Computed values

PdAl2 (Fm-3m) | rSCAN | unit cell volume: 205.7 Å³ | number of formula units Z: 4
CrPO5 (P4/n) | rVV10 | conventional cell volume: 159.8 Å³ | number of formula units Z: 2